DFT results

| Compound | Space group | Functional | Result |
|---|---|---|---|
| karelianite (divanadium trioxide) | - | MACE-MPA-0 (machine-learned potential) | cell volume (hexagonal axes) 319.5 Å³; number of atoms in the cell 30; volume per atom 10.65 Å³ |
| ScInO3 | P6_3/mmc | DFT (LDA) | cell volume (Z = 2) 124.4 Å³ |
| Pt3Cs2S4 | Fmmm | DFT-PBE | cell volume (Z = 4) 1034 Å³; volume per atom 28.72 Å³ |
| GeSiCSn | P-4m2 | PET-OMat-S (machine-learned potential) | conventional cell volume 148.9 Å³; number of formula units Z 2 |
| L12 SnNi3 | - | DFT (LDA) | cell volume 48.79 Å³; number of atoms in the cell 4; volume per atom 12.20 Å³ |
| La2MgHfO6 | Fm-3m | DFT-PBE | unit cell volume 527.6 Å³; number of formula units Z 4 |
| In2Al2P3Sb | Cm | hybrid DFT (HSE06) | unit cell volume 398.9 Å³; number of formula units Z 2; volume per atom 24.93 Å³ |
| Ni2CoO3 | P-3m1 | CHGNet 0.3.0 (machine-learned potential) | unit cell volume (Z = 1) 57.25 Å³ |
| Ag3CuY4Se8 | P3m1 | MACE-MPA-0 (machine-learned potential) | conventional cell volume 418.1 Å³; number of formula units Z 1; volume per atom 26.13 Å³ |
| AlPdCaGe | R3m | PET-MAD-S 1.6 (machine-learned potential) | volume of the conventional unit cell (hexagonal axes) 249.1 Å³; number of formula units Z 3 |
| Bi2Hg2Ba | P-3m1 | r²SCAN+rVV10 | volume of the unit cell 171.7 Å³; number of atoms in the cell 5 |
| GeSi4C5 | I-4m2 | GFN1-xTB (tight binding) | unit cell volume 229.2 Å³; number of atoms in the cell 20; volume per atom 11.46 Å³ |
| ZnMgSi2Sb3P | P1 | DFT-PBEsol | cell volume V (8 atoms) 207.5 Å³ |
| Pt2NbS2Se4 | P3m1 | vdW-DF-cx | unit cell volume (Z = 1) 183.6 Å³; volume per atom 20.39 Å³ |
| Pd5Ba | P6/mmm | DFT (LDA) | unit cell volume 109.5 Å³; number of formula units Z 1 |
| CsCl-type cobalt monosilicide | - | SCAN | conventional cell volume (2 atoms) 20.85 Å³ |